rutile-type ferrous fluoride by G0W0@HSE06 → minimum spin-conserving direct band gap (HSE06+G0W0) 5.69 eV, energy separation between spin-up and spin-down conduction band minima from one-shot GW on HSE06 0.00 eV, HSE06+G0W0 band gap 5.45 eV, valence band edge spin splitting (HSE06+G0W0) 0.00 eV
hexagonal cesium nickel trifluoride by G0W0@HSE06 → minimum spin-conserving direct band gap (HSE06+G0W0) 8.39 eV, energy separation between spin-up and spin-down conduction band minima from one-shot GW on HSE06 0.14 eV, HSE06+G0W0 band gap 8.25 eV, valence band edge spin splitting (HSE06+G0W0) 0.73 eV